First-principles data

| crystal | space group | functional | result |
|---|---|---|---|
| CuBi | P63/mmc, hexagonal | PBEsol | cell volume 83.15 Å³; number of atoms in the cell 4 |
| C17H15BrO | P21, monoclinic | r²SCAN+rVV10 | unit cell volume (Z = 2) 682.7 Å³ |
| Mg2PCl | P-4m2 | PET-OMat-S (machine-learned potential) | volume of the conventional unit cell (4 atoms) 112.3 Å³ |
| RuIn3 | P42/mnm | r2SCAN | unit cell volume 361.1 Å³; number of atoms in the cell 16 |
| CaF2-type CoSi2 | - | LDA | unit cell volume (Z = 4) 147.8 Å³ |
| cubic BaSnO3 | Pm-3m | PBEsol | unit cell volume (5 atoms) 70.71 Å³ |
| Co4Al3Si | P4/mmm, tetragonal | PBEsol | unit-cell volume (8 atoms) 88.33 Å³; volume per atom 11.04 Å³ |
| Cs3KRb2Cl3Br3 | Cmm2, orthorhombic | PET-OMat-S (machine-learned potential) | volume of the conventional unit cell 877.0 Å³; number of formula units Z 2 |
| Ag2ICl4 | C2/m, monoclinic | r²SCAN+D4 | unit cell volume (28 atoms) 790.4 Å³ |
| Ir2CoZn | R3m, rhombohedral | PBEsol | unit-cell volume (hexagonal axes) 157.2 Å³; number of formula units Z 3; volume per atom 13.10 Å³ |
| Nb3Co8Al | R3m, rhombohedral | PET-OMat-S (machine-learned potential) | volume of the conventional unit cell (hexagonal axes, 36 atoms) 448.7 Å³; volume per atom 12.46 Å³ |
| InB3N4 | Imm2, orthorhombic | PBE+D3(BJ) | volume of the unit cell (Z = 2) 182.5 Å³ |